Calculated properties

Calculations on CuP3O9 [#9] with r²SCAN yield a bulk modulus B0 of 70 GPa. Calculations on Na3In3CrBr8 [#12] with r2SCAN+U+rVV10 yield an effective mass of electrons along the crystallographic b axis of 2.1 m0, an electron effective mass along the c axis of 2.1 m0 and a me* (⊥ bc) of 40 m0.